{"formula": "amorphous Ga0.8Ba0.2O1.4 on 4H-SiC", "xc": "r2SCAN", "remark": "a learned potential made the glass", "density of the dielectric [g cm⁻³]": 4.841, "ion-clamped dielectric constant of the insulator": 3.174}
{"formula": "interface between Mg₂Sc₂O₅ and gallium nitride", "xc": "r2SCAN", "remark": "a learned potential made the glass", "density of the dielectric [g cm⁻³]": 3.302, "ion-clamped dielectric constant of the insulator": 3.541}
{"formula": "amorphous La0.7Si0.3O1.65 on 4H-SiC", "xc": "r2SCAN", "remark": "a learned potential made the glass", "density of the dielectric [g cm⁻³]": 5.313, "ion-clamped dielectric constant of the insulator": 3.626}
{"formula": "interface between Al₀.₅Si₀.₅O₀.₃₉N₀.₉₁ and silicon", "xc": "r2SCAN", "remark": "a learned potential made the glass; this method failed its lab check", "density of the dielectric [g cm⁻³]": 2.695, "ion-clamped dielectric constant of the insulator": 3.423}
{"formula": "interface between P₀.₉Tb₀.₁O₂.₄ and gallium nitride", "xc": "r2SCAN", "remark": "a learned potential made the glass", "density of the dielectric [g cm⁻³]": 2.258, "ion-clamped dielectric constant of the insulator": 2.061}
{"formula": "amorphous Y0.9La0.1O0.91N0.39 on monolayer MoS2", "xc": "r2SCAN", "remark": "a learned potential made the glass; this method failed its lab check", "density of the dielectric [g cm⁻³]": 5.020, "ion-clamped dielectric constant of the insulator": 4.657}
{"formula": "interface between Al₀.₆Si₀.₄O₁.₂₄N₀.₃₁ and 4H-SiC", "xc": "r2SCAN", "remark": "a learned potential made the glass", "density of the dielectric [g cm⁻³]": 2.579, "ion-clamped dielectric constant of the insulator": 2.628}
{"formula": "interface between Hf₀.₆Dy₀.₄O₁.₈ and 4H-SiC", "xc": "r2SCAN", "remark": "a learned potential made the glass", "density of the dielectric [g cm⁻³]": 8.644, "ion-clamped dielectric constant of the insulator": 3.955}